formula; space group; system; theory; remark; result
GaIrS3; P21/m; at 300 K; r²SCAN+rVV10; -; "median group velocity of heat-carrying phonons along the direction of lowest thermal conductivity 1.2 km/s; median τ_ph (heat carriers, lowest-κ direction) 130 ps"
Hf6CuIn2; P-62m; -; r2SCAN; -; maximum ρλ over the transport axes 59.5 ×10⁻¹⁶ Ω m²
BaHgIn3; I-4m2; -; MACE-MPA-0 (machine-learned potential); -; E_f -0.37 eV atom⁻¹
hexagonal YInO3; P63cm; zirconium replacing yttrium (Zr_Y), site 2a at 0 0 0, in the growth that favours it most; r²SCAN with HSE06 band edges; -; formation energy (E_F = E_g/2) -0.77 eV
Lu2O2S; P-3m1; p-type carriers; r²SCAN+SOC; -; "maximum power factor per unit relaxation time (PF/τ) at 300 K 14 ×10¹⁰ W/(m K² s); maximum power factor per unit relaxation time (PF/τ) at 600 K 31 ×10¹⁰ W/(m K² s); maximum power factor per unit relaxation time (PF/τ) at 900 K 45 ×10¹⁰ W/(m K² s)"
Zn0.867Sn0.133S; F-43m; random alloy; r2SCAN; The cell didn't keep the structure that is given, since its atoms moved up to 1.1 Å from their sites, so its values are those of a distorted form; E_f -0.83 eV atom⁻¹
LiSb(BO3)2; P21/c; -; r2SCAN; -; VB1–VB2 splitting 0.00 eV
V2CoAl; I4/mmm; -; HSE06; -; "density of states within about 0.4 eV of the Fermi energy 0.372 states/eV per atom; spin polarisation of the electronic states near the Fermi level -8.25 %; max. atomic spin moment m_s 1.500 μB"